Computed values

Task: estimate the PBEsol result for monoclinic Ta4Nb2AsPC4 [Cm].
Answer: unit-cell volume (24 atoms) 333.3 Å³ and volume per atom 13.89 Å³